r²SCAN run on Sc2Cu3Zn in P-3m1, no. 164 finished: unit cell volume (6 atoms) = 92.18 Å³
r²SCAN+U run on gamma-Fe2WO6 finished: unit-cell volume = 381.2 Å³, number of formula units Z = 4, volume per atom = 10.59 Å³
SevenNet-0+D3(BJ) (machine-learned potential) run on Ga3AlSb4 in P-43m, no. 215 finished: cell volume V = 231.4 Å³, number of formula units Z = 1, volume per atom = 28.93 Å³
r²SCAN run on Cr2S2Cl in Pnma, no. 62 finished: conventional cell volume (20 atoms) = 390.8 Å³
GGA-PBEsol run on ZnPtSb in F-43m, no. 216 finished: unit cell volume (12 atoms) = 234.5 Å³
mBEEF run on LuCu4Au in F-43m finished: volume of the unit cell = 338.8 Å³, number of atoms in the cell = 24
MS-PBEl run on anti-NiAs-type rhodium monoboride finished: volume of the conventional unit cell = 40.36 Å³, number of formula units Z = 2
GGA-PBEsol run on InGa2AlAs4 in Amm2 finished: unit cell volume = 384.4 Å³, number of formula units Z = 2, volume per atom = 24.03 Å³
r²SCAN run on LiY2Si2 in P4/mbm, no. 127 finished: unit-cell volume (10 atoms) = 215.9 Å³, volume per atom = 21.59 Å³
r²SCAN run on ScGa3Al3N7 in Cm, no. 8 finished: cell volume V = 318.8 Å³, number of atoms in the cell = 28
CHGNet 0.3.0+D3(BJ) (machine-learned potential) run on SnO2 (stannic oxide) in P3_221, no. 154 finished: cell volume V = 121.3 Å³, number of atoms in the cell = 9, volume per atom = 13.48 Å³
r²SCAN run on skutterudite cobalt triarsenide in Im-3, no. 204 finished: cell volume V (32 atoms) = 551.4 Å³, volume per atom = 17.23 Å³
r²SCAN run on AcPdGe3 in I4mm finished: unit cell volume (10 atoms) = 211.6 Å³
r²SCAN run on Mg4Nb2O9 in P3 finished: unit cell volume = 325.5 Å³, number of formula units Z = 2
GGA-PBEsol run on TlMoO4 in P-3m1, no. 164 finished: unit cell volume = 227.5 Å³, number of atoms in the cell = 12
LDA run on Heusler HfPd2Al finished: unit cell volume = 250.3 Å³, number of atoms in the cell = 16, volume per atom = 15.65 Å³
GGA-PBEsol run on Sb2O5 in Cmmm finished: unit cell volume = 193.6 Å³, number of formula units Z = 2
HSE06 run on VFe2Al in P4/mmm, no. 123 finished: unit cell volume = 45.06 Å³, number of atoms in the cell = 4
GGA-PBEsol run on SbAsN6 in R3, no. 146 finished: volume of the conventional unit cell (hexagonal axes, 24 atoms) = 280.7 Å³
GGA-PBEsol run on La2IrNi2 in Immm finished: unit cell volume (10 atoms) = 190.3 Å³
HSE06 run on Zr3SiSe in Cmcm, no. 63 finished: unit-cell volume = 410.0 Å³, number of atoms in the cell = 20, volume per atom = 20.50 Å³
r²SCAN run on SrSb2Te4 in I4/mmm finished: unit cell volume (Z = 2) = 484.1 Å³
SevenNet-l3i5 (machine-learned potential) run on Ti3NbMoGe3 in P4mm, no. 99 (remark: doubtful: it relaxed to a cell whose proportions differ from the given one's by over 8%) finished: unit cell volume = 130.5 Å³, number of formula units Z = 1
LDA run on K2SbNbO6 in Fm-3m finished: unit cell volume (40 atoms) = 491.6 Å³, volume per atom = 12.29 Å³